Calculated properties

In the lab, Sr3AlSb3 (orthorhombic, Cmce) shows a density of 4.58 g/cm³ (calculated from the unit cell, X-ray diffraction). Sr₃AlSb₃ (Pnma) was studied in r2SCAN+rVV10, where its ρ_calc equals 4.67 g/cm3, its energy above the lowest-energy combination of other phases equals 12 meV/atom and its cohesive energy (E_coh) equals 3.63 eV/atom.
Within r2SCAN+rVV10, Fr2CsTe2 (R-3m) is found to have a ρ_calc of 5.36 g/cm3 and an energy above the lowest-energy combination of other phases of 35 meV/atom.
Within r2SCAN+D4, Lu₂BiSbS₆ (R3) is found to have a ρ_calc of 5.77 g/cm3.
NaAlSeS (Cc) was studied in r2SCAN, where its ρ_calc equals 2.76 g/cm3, its energy above the lowest-energy combination of other phases equals 0 meV/atom and its cohesive energy (E_coh) equals 3.86 eV/atom.
Measurements on CuBr (F-43m) find a density of 5.137 g/cm³ (γ, 289 K, pycnometry) and a cohesive energy of 2.9 eV per atom. Within r2SCAN+rVV10, zinc blende CuBr is found to have a ρ_calc of 5.38 g/cm3 and a cohesive energy (E_coh) of 3.11 eV/atom.
Cs₂ScTaTe₆ (Fm3̄m) was studied in r2SCAN, where its ρ_calc equals 5.82 g/cm3, its cohesive energy (E_coh) equals 3.49 eV/atom and its DOS at the Fermi level equals 0.50 per eV per atom.
Within r2SCAN, Na₃SBr (Pm3̄m) is found to have a ρ_calc of 2.12 g/cm3, an energy above the lowest-energy combination of other phases of 134 meV/atom and a cohesive energy (E_coh) of 2.86 eV/atom.
Cs5Co2O6(O2) (C2/m) was studied in r2SCAN+U, where its ρ_calc equals 4.48 g/cm3 and its energy above the lowest-energy combination of other phases equals 62 meV/atom.